{"formula": "Ca4MnO5", "sg": "I4/m, tetragonal", "xc": "r2SCAN+U", "vibrational entropy at 50 K [J/(mol K)]": 8, "vibrational entropy at 100 K [J/(mol K)]": 43, "vibrational entropy at 200 K [J/(mol K)]": 134, "vibrational entropy at 298 K [J/(mol K)]": 212, "vibrational entropy at 600 K [J/(mol K)]": 370, "vibrational entropy at 1000 K [J/(mol K)]": 494}
{"formula": "Ba4Mg3Ag", "sg": "P4/mmm, tetragonal", "xc": "DFT-r2SCAN", "energy above the ground-state hull [meV per atom]": 35, "cohesive energy per atom [eV/atom]": 2.11, "total density of states (TDOS) at E_F [per eV per atom]": 0.96, "bare linear specific-heat coefficient γ_b [mJ/(mol K²)]": 18.16, "theoretical density [g/cc]": 3.80}
{"formula": "La2HfFe9", "sg": "R-3m", "xc": "DFT-r2SCAN", "energy above the ground-state hull [meV per atom]": 195, "cohesive energy per atom [eV/atom]": 4.56, "total density of states (TDOS) at E_F [per eV per atom]": 0.77, "bare linear specific-heat coefficient γ_b [mJ/(mol K²)]": 21.7, "theoretical density [g/cc]": 8.43, "energy of formation including the spin-orbit interaction [eV/atom]": 0.128}
{"formula": "Ca10(O2)(PO4)6", "sg": "P-3, trigonal", "xc": "DFT-r2SCAN", "constant-volume heat capacity at 50 K [J/(mol K)]": 105, "constant-volume heat capacity at 100 K [J/(mol K)]": 319, "constant-volume heat capacity at 200 K [J/(mol K)]": 584, "constant-volume heat capacity at 298 K [J/(mol K)]": 727, "constant-volume heat capacity at 600 K [J/(mol K)]": 924, "constant-volume heat capacity at 1000 K [J/(mol K)]": 995}
{"formula": "B2 TiRu", "xc": "DFT-r2SCAN", "energy above the ground-state hull [meV per atom]": 0.0, "cohesive energy per atom [eV/atom]": 6.33, "total density of states (TDOS) at E_F [per eV per atom]": 0.23, "bare linear specific-heat coefficient γ_b [mJ/(mol K²)]": 1.06, "theoretical density [g/cc]": 8.58}
{"formula": "SrMg3Cu", "sg": "Pm-3m, cubic", "xc": "DFT-r2SCAN", "energy above the ground-state hull [meV per atom]": 99, "cohesive energy per atom [eV/atom]": 2.18, "total density of states (TDOS) at E_F [per eV per atom]": 0.46, "bare linear specific-heat coefficient γ_b [mJ/(mol K²)]": 5.35, "theoretical density [g/cc]": 2.89}
{"formula": "W6AlSi", "sg": "Pm-3, cubic", "xc": "DFT-r2SCAN", "energy above the ground-state hull [meV per atom]": 22, "cohesive energy per atom [eV/atom]": 7.09, "total density of states (TDOS) at E_F [per eV per atom]": 0.43, "bare linear specific-heat coefficient γ_b [mJ/(mol K²)]": 8.16, "theoretical density [g/cc]": 15.93, "energy of formation including the spin-orbit interaction [eV/atom]": -0.059}
{"formula": "molybdenum monoarsenide (MoAs)", "sg": "I41md, tetragonal", "xc": "PBEsol+DMFT", "Sommerfeld constant [mJ/(mol K²)]": 3.924}
{"formula": "TiV2Ga", "sg": "P42/mmc, tetragonal", "xc": "DFT-r2SCAN", "energy above the ground-state hull [meV per atom]": 43, "cohesive energy per atom [eV/atom]": 4.49, "total density of states (TDOS) at E_F [per eV per atom]": 0.63, "bare linear specific-heat coefficient γ_b [mJ/(mol K²)]": 5.92, "theoretical density [g/cc]": 6.16}
{"formula": "a-Ti47Zr27Ni26 (at.%)", "xc": "DFT-r2SCAN", "remark": "a learned potential made the glass", "total density of states (TDOS) at E_F [per eV per atom]": 1.1, "unrenormalised electronic heat capacity coefficient [×10⁻⁴ k_B/K per atom]": 3.0}
{"formula": "Ag2GaTe3", "sg": "Cc, monoclinic", "xc": "r2SCAN, harmonic, at constant volume", "C_V(298 K) from r2SCAN harmonic phonons [J/(mol K)]": 145.8}
{"formula": "Pt2RhIn", "sg": "P4/mmm, tetragonal", "xc": "DFT-r2SCAN", "energy above the ground-state hull [meV per atom]": 22, "cohesive energy per atom [eV/atom]": 5.17, "total density of states (TDOS) at E_F [per eV per atom]": 0.84, "bare linear specific-heat coefficient γ_b [mJ/(mol K²)]": 7.92, "theoretical density [g/cc]": 15.96, "energy of formation including the spin-orbit interaction [eV/atom]": -0.346}